Calculated properties

The (01-12) surface of Bi8Se3 [R-3m] (ending in Bi over Se and Bi) was studied in r2SCAN+rVV10, where its electron work function equals 4.22 eV.
Within DFT-r2SCAN, Y2Ni5Zn5 [Pmmm, orthorhombic] is found to have a plasma energy of 4.49 eV, an rms Fermi velocity ⟨v_F²⟩^(1/2) of 4.74 ×10⁵ m/s, an electrical resistivity times electron MFP of 12.6 ×10⁻¹⁶ Ω m², a ħω_p,min of 3.75 eV, a largest principal plasma frequency of 5.41 eV and a ρλ along the most favorable axis of 8.59 ×10⁻¹⁶ Ω m².
Pt3Cu4Zn [Immm, orthorhombic] was studied in Eliashberg theory (on r2SCAN's linear response, with PBEsol's spin-orbit correction), where its r2SCAN electronic specific heat coefficient γ, including any spin-orbit correction equals 7.14 mJ/(mol K²), its anisotropic Eliashberg T_c (r2SCAN, with any spin-orbit correction) equals 0.0 K, its dimensionless e-ph coupling constant equals 0.17, its isotropic Eliashberg T_c equals 0.0 K, its λ_ep⟨(ħω)²⟩ in r²SCAN, including any correction for spin–orbit coupling equals 35 meV² and its ω_log (r2SCAN, with any SOC correction) equals 11.8 meV.
Within DFT-r2SCAN, VFe4AlSi2 [R-3m, rhombohedral] (at T = 600 K) is found to have a lattice thermal conductivity of 24 W/(m K), an isotopically pure lattice thermal conductivity of 25 W/(m K), a lattice thermal conductivity of a polycrystal with 100 nm grains of 19 W/(m K), a thermal diffusivity of the lattice of 6.6 mm²/s, a volumetric heat capacity at constant volume of 3.70 MJ/(m³ K) and a mode-heat-capacity-weighted average anharmonic linewidth as a percentage of frequency of 0.47.